First-principles data

intermetallic MgSn2 [R32], lattice parameters set to MgIn2 values by DFT-r2SCAN → Drude plasma energy (mean over directions) 7.943 eV, Drude plasma energy (in the basal plane) 8.511 eV, resistivity times mean free path, ρλ (mean over directions) 9.263 10⁻¹⁶ Ω m², resistivity times mean free path, ρλ (in the basal plane) 8.579 10⁻¹⁶ Ω m²